Computed values

r²SCAN predicts that SrNi2Ge2 (space group I4/mmm) has a unit cell volume (Z = 2) of 178.4 Å³.
r²SCAN gives Mg2HgSe3 (space group Cc) a unit-cell volume (24 atoms) of 654.0 Å³.
r2SCAN0 predicts that SmBiW$_{2}$O$_{9}$ (space group Pnma, orthorhombic) has a unit-cell volume (Z = 4) of 725.9 Å³.
r2SCAN+rVV10 gives LaZrRh (space group I4/mmm, tetragonal) a unit cell volume of 290.9 Å³ and a number of atoms in the cell of 12.
PBEsol predicts that Ag$_{2}$AuSn (space group Pm, monoclinic) has a cell volume (8 atoms) of 146.2 Å³ and a volume per atom of 18.27 Å³.
PBEsol gives MnFe$_{2}$Ni (space group I4/mmm, tetragonal) (remark: doubtful) a volume of the conventional unit cell of 85.33 Å³ and a number of atoms in the cell of 8.
PET-OMAD-S (machine-learned potential) gives Al$_{3}$GaP$_{2}$As$_{2}$ (space group Amm2, orthorhombic) a cell volume V of 345.2 Å³ and a number of formula units Z of 2.
r²SCAN predicts that HgF$_{2}$ (space group Fm$\bar{3}$m, cubic) has a unit cell volume of 170.7 Å³ and a number of atoms in the cell of 12.
PBE predicts that ScIn$_{2}$Ga$_{3}$N$_{6}$ (space group Cm, monoclinic) has a unit cell volume of 326.5 Å³, a number of formula units Z of 2 and a volume per atom of 13.60 Å³.
r2SCAN+D3(BJ) gives kesterite Cu$_{2}$ZnGeTe$_{4}$ a volume of the unit cell of 426.8 Å³ and a number of formula units Z of 2.
PET-OMat-S+D3(BJ) (machine-learned potential) predicts that Zr$_{3}$HfO$_{8}$ (space group Pmm2, orthorhombic) has a volume of the unit cell (12 atoms) of 134.8 Å³ and a volume per atom of 11.24 Å³.
r2SCAN+U gives Sr2YCu2NiO7 (space group Ima2) a cell volume of 666.1 Å³ and a number of atoms in the cell of 52.
r²SCAN gives Sn$_{4}$AsI$_{3}$Br$_{2}$ (space group C2/m, monoclinic) a unit cell volume (20 atoms) of 732.6 Å³ and a volume per atom of 36.63 Å³.
r²SCAN gives MnAl$_{4}$ (space group Cm, monoclinic) a volume of the conventional unit cell (Z = 6) of 440.4 Å³.
r²SCAN predicts that V$_{3}$Pt$_{5}$ (space group Cmmm, orthorhombic) has a cell volume V (16 atoms) of 229.6 Å³.
PET-OMat-S (machine-learned potential) predicts that CaPbTi$_{2}$O$_{6}$ (space group P4/mmm, tetragonal) has a unit cell volume of 121.3 Å³ and a number of formula units Z of 1.
LDA gives Au$_{3}$Cu$_{3}$Bi$_{2}$ (space group Amm2, orthorhombic) a unit cell volume (16 atoms) of 284.6 Å³.
r²SCAN predicts that BeCd$_{3}$S$_{4}$ (space group I$\bar{4}$2m, tetragonal) has a unit-cell volume (Z = 2) of 353.7 Å³ and a volume per atom of 22.11 Å³.
MACE-MPA-0 (machine-learned potential) predicts that AuAg (space group I4$_{1}$/amd, tetragonal) has a unit cell volume (Z = 4) of 144.0 Å³ and a volume per atom of 18.01 Å³.
PBEsol gives LiAgF$_{2}$ (space group R$\bar{3}$m, rhombohedral) a conventional cell volume (hexagonal axes) of 140.5 Å³, a number of formula units Z of 3 and a volume per atom of 11.71 Å³.
r²SCAN predicts that Li$_{2}$RhIn (space group F$\bar{4}$3m, cubic) has a volume of the unit cell of 246.2 Å³ and a number of atoms in the cell of 16.
PET-OMAD-S (machine-learned potential) predicts that ZnPb3S2Se2 (space group Pmm2) has a volume of the conventional unit cell of 200.3 Å³ and a number of atoms in the cell of 8.
HSEsol predicts that Li$_{2}$MgGeSe$_{4}$ (space group I$\bar{4}$2m, tetragonal) has a cell volume V of 375.4 Å³ and a number of formula units Z of 2.
HSE06 gives Cd$_{3}$MgSe$_{4}$ (space group R3m, rhombohedral) a unit cell volume (hexagonal axes) of 679.8 Å³ and a number of atoms in the cell of 24.
PBEsol gives Sb3Te4 (space group Cmmm) a conventional cell volume (Z = 2) of 456.8 Å³ and a volume per atom of 32.63 Å³.
PBE+D3(BJ) predicts that TaAsCl (space group R3m, rhombohedral) has a volume of the unit cell (hexagonal axes) of 173.7 Å³ and a number of formula units Z of 3.
PBEsol gives Ag$_{3}$Cu$_{2}$NiSn$_{2}$ (space group Pmm2, orthorhombic) a unit cell volume (8 atoms) of 126.6 Å³.
r2SCAN+rVV10 gives Y$_{2}$Ru (space group I4/mmm, tetragonal) a volume of the conventional unit cell of 149.5 Å³, a number of atoms in the cell of 6 and a volume per atom of 24.92 Å³.
HSE06+D3 gives VSCl (space group C2/m) a volume of the unit cell (12 atoms) of 229.7 Å³.
HSE06 gives Li$_{2}$AlH$_{5}$ (space group P4/mmm, tetragonal) a volume of the unit cell (Z = 1) of 79.91 Å³ and a volume per atom of 9.989 Å³.
r²SCAN predicts that Nb$_{3}$Mo$_{3}$RuIr (space group Pmm2, orthorhombic) has a unit cell volume (8 atoms) of 128.9 Å³ and a volume per atom of 16.12 Å³.
SevenNet-0 (machine-learned potential) gives BaSrCuO$_{3}$ (space group Imm2, orthorhombic) a volume of the unit cell of 195.9 Å³ and a number of formula units Z of 2.